{"compound": "potassium beryllium chromium fluoride (KBe2CrF8)", "space_group": "R-3", "method": "r2SCAN+U", "hull distance [meV per atom]": 11, "calculated density [g/cm³]": 2.88}
{"compound": "SrLa5Zn6 intermetallic", "space_group": "Cmmm", "method": "DFT (r2SCAN)", "remark": "metallic, and in good metals electrons carry most of the heat", "Pugh's ductility index (B/G)": 1.83, "longitudinal acoustic velocity [km/s]": 3.60, "shear sound velocity [km/s]": 2.03, "mean sound speed [km/s]": 2.25, "T_Debye [K]": 224, "κ_L,min [W/m-K]": 0.47}
{"compound": "cubic InP(110) deposited on tetragonal InGaAs2(100) [zincblende (110)], coincidence cell 3", "method": "r2SCAN+rVV10 with HSE06 band edges", "remark": "this method missed its lab check", "valence band discontinuity ΔE_v (positive if higher in the film) [eV]": -0.53, "conduction band discontinuity ΔE_c (positive if higher in the film) [eV]": 0.29}
{"compound": "R-3m RbHoO2(0001) on Pm-3m BaSnO3(110)", "method": "r2SCAN+rVV10 with HSE06 band edges", "remark": "4f levels left out", "valence band discontinuity ΔE_v (positive if higher in the film) [eV]": 2.51, "conduction band discontinuity ΔE_c (positive if higher in the film) [eV]": 4.99}
{"compound": "Th2BeSiC", "space_group": "P2_1/m", "method": "DFT (r2SCAN)", "Th-6d N(E_F) per eV per Th atom": 0.47, "Th-5f N(E_F) per eV per Th atom": 0.16, "Si-3p N(E_F) per eV per Si atom": 0.082, "C-2p N(E_F) per eV per C atom": 0.086}
{"compound": "RbK2BAs2", "space_group": "C2/c", "method": "r2SCAN+SOC", "hole-band spin splitting [meV]": 0.00, "valence-band spin-splitting coefficient α [eV Å]": 0.00, "conduction-band spin splitting [meV]": 0.00, "spin-splitting coefficient α for conduction electrons [eV Å]": 0.00}
{"compound": "CsAsSe2", "space_group": "Pbca", "system": "interstitial Cs, in the growth that favours it most", "method": "r2SCAN+rVV10 with HSE06 band edges", "remark": "further charges may be stable", "defect formation energy ΔH_D,q (q = +1, E_F = E_V) [eV]": 1.41, "defect formation energy ΔH_D,q (q = 0, E_F = E_V) [eV]": 2.54}
{"compound": "amorphous Co79Y21", "method": "DFT (r2SCAN)", "remark": "a learned potential made the glass", "mass density (ρ) [g/cm³]": 7.33}
{"compound": "YCoCuSi2", "space_group": "I-4m2", "method": "DFT (r2SCAN)", "intraband plasma frequency [eV]": 4.55, "v_F,rms [×10⁵ m/s]": 6.22, "ρ_0 × λ [×10⁻¹⁶ Ω m²]": 16.4, "smallest principal plasma frequency [eV]": 4.27, "ω_p,max [eV]": 5.06, "resistivity–mean free path product along the best axis [×10⁻¹⁶ Ω m²]": 13.3}
{"compound": "iron titanium germanide (Fe2TiGe)", "space_group": "P4/mmm", "method": "DFT (r2SCAN)", "computed VBM–CBM gap [eV]": 0.0}
{"compound": "cesium calcium cadmium fluoride (Cs3CaCd2F9)", "space_group": "P-3m1", "method": "DFT (r2SCAN)", "Ca-site V_zz [×10²¹ V/m²]": -0.01, "Ca quadrupolar asymmetry parameter η_Q": 0.00, "Ca quadrupolar coupling magnitude [MHz]": 0.0095, "highest-frequency Ca NQR line [MHz]": 0.002, "Cd-site V_zz [×10²¹ V/m²]": 0.029, "Cd quadrupolar asymmetry parameter η_Q": 0.00}
{"compound": "Ca3IrSn3 intermetallic", "space_group": "C2/m", "method": "DFT (r2SCAN)", "C11 [GPa]": 95.0, "C12 [GPa]": 30.8, "C13 [GPa]": 33.6, "C22 [GPa]": 93.4, "C23 [GPa]": 41.5, "C33 [GPa]": 93.8}
{"compound": "monoclinic Cu2SiS3", "method": "r2SCAN+SOC", "remark": "The undoped crystal's own electrons and holes change the coefficient by 10 μV/K or more up to 10¹⁹ per cm³ at 900 K, and the second set's often at heavier doping and lower temperature too. Those values hang on the gap, and on giving electrons and holes the same relaxation time. r2SCAN usually makes a gap too narrow. HSE06 gives these bands a gap of 1.75 eV", "undoped Seebeck coefficient at 600 K in the density-of-states scattering model [μV/K]": -100, "undoped Seebeck coefficient at 900 K in the density-of-states scattering model [μV/K]": -216}
{"compound": "BiScO4", "space_group": "P2/c", "system": "electrons", "method": "r2SCAN+SOC", "Seebeck coefficient at room temperature and a carrier concentration of 1e+18 cm⁻³ [μV/K]": -390, "Seebeck coefficient at room temperature and a carrier concentration of 1e+19 cm⁻³ [μV/K]": -202, "Seebeck coefficient at room temperature and a carrier concentration of 1e+20 cm⁻³ [μV/K]": -76, "Seebeck coefficient at room temperature and a carrier concentration of 1e+21 cm⁻³ [μV/K]": -36}
{"compound": "CaLa2S2F4", "space_group": "I4/mmm", "system": "at a temperature of 300 K", "method": "DFT (r2SCAN)", "upper cut-off frequency enclosing 50% of the integrated spectral thermal conductivity κ(ω) [cm^-1]": 67, "upper cut-off frequency enclosing 90% of the integrated spectral thermal conductivity κ(ω) [cm^-1]": 191}
{"compound": "calcium scandium sulfide (CaSc2S4)", "space_group": "Cmcm", "method": "DFT (r2SCAN)", "electron effective mass m_n* (density of states) [mₑ]": 0.78, "effective density of states at the conduction band edge at room temperature [cm^-3]": 1.7e+19, "ΔE to next CB [eV]": 0.07, "hole eff. mass [mₑ]": 0.82, "hole DOS effective mass [mₑ]": 0.97, "effective valence band density of states (300 K) [cm^-3]": 2.4e+19}
{"compound": "Cd4ZnTe5", "space_group": "R3m", "system": "Te on Cd's site, site 3a at 0 0 0.2, in the growth that favours it most", "method": "r2SCAN+rVV10 with HSE06 band edges", "defect formation energy ΔH_D,q (q = +2, E_F = E_V) [eV]": 0.92, "defect formation energy ΔH_D,q (q = +1, E_F = E_V) [eV]": 1.06, "defect formation energy ΔH_D,q (q = 0, E_F = E_V) [eV]": 1.51, "defect formation energy ΔH_D,q (q = -1, E_F = E_V) [eV]": 2.58, "defect formation energy ΔH_D,q (q = -2, E_F = E_V) [eV]": 3.79}
{"compound": "Ba2FeSbS5", "space_group": "Pnma", "system": "(100) surface, ending in S over Sb, from the bulk band edges", "method": "r2SCAN+rVV10", "E_vac − E_CBM [eV]": 4.5}
{"compound": "V5P2N", "space_group": "Pbam", "method": "isotropic Eliashberg theory in r2SCAN", "superconducting transition temperature from isotropic Eliashberg theory [K]": 1.5}
{"compound": "potassium lithium tin selenide (K2Li2SnSe4)", "space_group": "C2/m", "method": "PET-OMat-S (machine-learned potential)", "lowest zone-centre optic mode frequency (negative when imaginary) [cm^-1]": 59.51}
{"compound": "Pb3CdSeTe3", "space_group": "Cm", "system": "pressure: 4 GPa", "method": "PET-OMat-S (machine-learned potential)", "cell volume per atom [Å³ per atom]": 30}
{"compound": "Cs(NH3)NH2", "space_group": "Pnma", "system": "carbon on the nitrogen site, Wyckoff 4c, x = 0.49, y = 0.25, z = 0.74, at equilibrium with the competing phases the host would decompose into", "method": "r2SCAN with HSE06 band edges", "defect formation energy ΔH_D,q (q = +1, E_F = E_V) [eV]": 2.50, "defect formation energy ΔH_D,q (q = 0, E_F = E_V) [eV]": 2.33, "defect formation energy ΔH_D,q (q = -1, E_F = E_V) [eV]": 4.24}
{"compound": "Ru4Cu intermetallic", "space_group": "Immm", "method": "DFT (r2SCAN)", "computed VBM–CBM gap [eV]": 0.0}
{"compound": "potassium gold telluride (KAuTe)", "space_group": "P6_3/mmc", "method": "r2SCAN+SOC", "remark": "The undoped crystal's own electrons and holes change the coefficient by 10 μV/K or more up to 10²⁰ per cm³ at 300 K, up to 10²⁰ at 600 K and up to 10²⁰ at 900 K, and the second set's often at heavier doping and lower temperature too. Those values, of which some even have their sign reversed, hang on the overlap, and on giving electrons and holes the same relaxation time. r2SCAN can close a real gap", "undoped Seebeck coefficient at room temperature in the density-of-states scattering model [μV/K]": -83, "undoped Seebeck coefficient at 600 K in the density-of-states scattering model [μV/K]": -68, "undoped Seebeck coefficient at 900 K in the density-of-states scattering model [μV/K]": -67}
{"compound": "trigonal Ge2Sb2Te5(0001)/trigonal PtS2(0001) stack", "method": "r2SCAN+rVV10", "separation work [J m⁻²]": 0.29, "shortest distance across the interface [angstrom]": 3.45, "interface dipole barrier [eV]": -0.69}
{"compound": "niobium zirconium vanadium sulfide (NbZrVS6)", "space_group": "P3m1", "method": "hybrid DFT (HSE06)", "computed VBM–CBM gap [eV]": 0.0}
{"compound": "scandium tin oxide (Sc6Sn2O)", "space_group": "P-3m1", "system": "(0001)-oriented surface, 15.3 Å thick layer", "method": "hybrid DFT (HSE06)", "WF [eV]": 3.9}
{"compound": "magnesium niobium nickel antimonide (Mg2NbNi3Sb3)", "space_group": "Cc", "method": "GW (G₀W₀@r2SCAN)", "spectral weight of the quasiparticle peak at the VBM": 0.72, "quasiparticle weight at the conduction band minimum": 0.70}
{"compound": "ordered MoSe1.5S0.5", "space_group": "P3m1", "method": "r2SCAN+rVV10 and r2SCAN", "valence-band Fröhlich constant": 0.030, "hole polaron stabilization energy [meV]": 1.1, "polaronic hole mass [mₑ]": 0.91, "average longitudinal optical (LO) phonon energy [meV]": 36}
{"compound": "NbWCr2 intermetallic", "space_group": "Fm-3m", "method": "DFT (r2SCAN)", "bulk modulus B_0 [GPa]": 239}
{"compound": "BiGaO3", "space_group": "Pmc21", "method": "DFT (r2SCAN)", "maximum Pockels coefficient r_max [pm/V]": 13.6, "maximum electro-optic figure of merit n³r [pm/V]": 162, "largest electro-optic n³r normalised to the permittivity along the field [pm/V]": 5.17}
{"compound": "zirconium titanium germanide (ZrTiGe)", "space_group": "I4/mmm", "method": "DFT (r2SCAN)", "rigidity modulus [GPa]": 78.0, "modulus of elasticity in tension [GPa]": 196, "negative ratio of transverse to axial strain": 0.25, "calculated density [g/cm³]": 6.41, "bulk modulus under hydrostatic loading [GPa]": 132, "elastic anisotropy index Aᵁ": 1.3}